{"compound": "hexagonal Cu4 In1 Mn1", "space_group": "P63mc", "system": "(21-30) surface plane", "method": "r2SCAN", "surface energy [J/m2]": 1.5}
{"compound": "tetragonal Fe1 Rh2 Ti3", "space_group": "P4/mmm", "system": "(1 0 1) surface plane, 5.6 Å thick", "method": "PBEsol", "surface energy [J/m2]": 2.5}
{"compound": "CsNO3", "space_group": "R-3c", "system": "(10-17) surface", "method": "r²SCAN+rVV10", "remark": "perhaps lowered by a distortion", "surface energy [J/m2]": 0.1}
{"compound": "η2-CuAl", "space_group": "C2/m", "system": "(2 0 1) surface plane", "method": "r2SCAN", "surface energy [J/m2]": 1.5}
{"compound": "orthorhombic Ca3 Si4 Zn4", "space_group": "Immm", "system": "(0 1 0) surface plane, terminated by Ca3 Si4 Zn4 over Ca3 Si4 Zn4", "method": "r2SCAN", "surface energy [J/m2]": 1.1}
{"compound": "A15 Mo3Ge", "space_group": "Pm-3n", "system": "(2 1 1) surface plane, terminated by Mo over MoGe", "method": "r2SCAN", "surface energy [J/m2]": 2.5}
{"compound": "In2GaP3", "space_group": "I-4m2", "system": "(116) surface", "method": "r2SCAN", "surface energy [J/m2]": 0.7}
{"compound": "cubic H6 Li1 Ru1 Y1", "space_group": "F-43m", "system": "(1 1 0) surface plane", "method": "r2SCAN", "surface energy [J/m2]": 0.9}
{"compound": "tetragonal K1 Mo2 O8 Pr1", "space_group": "I-4", "system": "(1 0 0) surface plane", "method": "r2SCAN", "surface energy [J/m2]": 0.8}
{"compound": "tetragonal Pb1 Te2", "space_group": "I4/mcm", "system": "(1 1 1) surface plane", "method": "r²SCAN+rVV10", "surface energy [J/m2]": 0.4}
{"compound": "scheelite GdVO4", "system": "(1 0 1) surface plane, terminated by Gd over O", "method": "r2SCAN", "surface energy [J/m2]": 1.1}
{"compound": "orthorhombic Ca1 Sn1 Sr1", "space_group": "Pnma", "system": "(1 0 2) surface plane", "method": "r²SCAN+rVV10", "surface energy [J/m2]": 0.8}
{"compound": "tetragonal Mo1 Si1 V2", "space_group": "P42/mmc", "system": "(2 0 1) surface plane", "method": "r2SCAN", "surface energy [J/m2]": 2.8}
{"compound": "cubic Bi2 O7 Ru2", "space_group": "Fd-3m", "system": "(3 3 1) surface plane", "method": "r2SCAN", "surface energy [J/m2]": 0.9}
{"compound": "LaMo2SbO9", "space_group": "C2/c", "system": "(010) surface, ending in 2 Sb over 2 O, 2 O and 6 O", "method": "r2SCAN", "surface energy [J/m2]": 0.4}
{"compound": "tetragonal Al1 O4 P1", "space_group": "I41", "system": "(1 0 1) surface plane", "method": "r2SCAN", "remark": "may be polar", "surface energy [J/m2]": 1.1}